When BaSrAuGe₃ in Fmmm is calculated with r²SCAN, the energy above hull is 14 meV/atom, the cohesive energy is 3.86 eV/atom, the states at Fermi level is 0.17 per eV per atom, the unenhanced Sommerfeld coefficient is 2.46 mJ/(mol K²), the density is 6.68 g/cm³ and the formation energy with spin-orbit coupling is -0.719 eV/atom.